First-principles data

CuAl2O4 (copper(II) aluminate) in I-4, double counting: following, bands: r2scan, kelvin: 600 by r²SCAN+DMFT at 600 K, paramagnetic -> calculated energy gap of the paramagnetic state from dynamical mean-field theory 4.6 eV, largest PM-state long-lived site magnetic moment along one axis calculated with DMFT 1.00 μB, maximum root-mean-square z component of the instantaneous local moment in DMFT 0.98 μB